Within MACE-MPA-0 (machine-learned potential), AlSc2N3 (P-3m1) is found to have a unit cell volume of 63.03 Å³, a number of atoms in the cell of 6 and a volume per atom of 10.51 Å³.
Within rVV10, Zr2SnMoTe8 (P2/m) (remark: not the ground state) is found to have a unit cell volume of 376.5 Å³ and a number of atoms in the cell of 12.
Within PBEsol, TaW (Pm-3m) is found to have a cell volume of 33.05 Å³ and a number of atoms in the cell of 2.
Mg6Pd3Sn (C2/c) was studied in r2SCAN, where its unit cell volume (40 atoms) equals 750.0 Å³ and its volume per atom equals 18.75 Å³.
Within HSE06, Ag3TaTe4 (P-43m) is found to have a conventional cell volume of 276.4 Å³ and a number of atoms in the cell of 8.
chromium heminitride (P-31m) was studied in LDA, where its cell volume (9 atoms) equals 82.08 Å³.
Within PET-OMat-S (machine-learned potential), BaLa3Pd (Pm-3m) is found to have a cell volume V (Z = 1) of 204.9 Å³ and a volume per atom of 40.98 Å³.
Y6InGa2 (Immm) was studied in r2SCAN, where its unit cell volume equals 999.4 Å³, its number of atoms in the cell equals 36 and its volume per atom equals 27.76 Å³.
Within PBE, tetragonal perovskite strontium zirconium trioxide is found to have a unit cell volume (Z = 4) of 282.4 Å³.
Within SCAN, LiLaO2 (C2/m) is found to have a volume of the unit cell (Z = 2) of 141.6 Å³.
Within r2SCAN+D3(BJ), SnPtTa4S12 (P-1) is found to have a volume of the conventional unit cell (18 atoms) of 355.4 Å³.
Within PET-MAD-S 1.6 (machine-learned potential), Zr3TiV2Ge4 (Amm2) is found to have a cell volume V of 343.3 Å³ and a number of formula units Z of 2.
Within r2SCAN, Mg6SO3Se2 (P1) is found to have a unit cell volume (12 atoms) of 207.6 Å³.
Within r2SCAN, CaH4O2Br2 (C2/m) is found to have a unit cell volume (18 atoms) of 345.4 Å³.
Ga4AlPAs4 (I-4m2) was studied in PBE+D3, where its unit cell volume equals 461.9 Å³, its number of atoms in the cell equals 20 and its volume per atom equals 23.09 Å³.
ZrTi3V8N4 (I4mm) was studied in PBEsol, where its unit cell volume equals 376.5 Å³ and its number of atoms in the cell equals 32.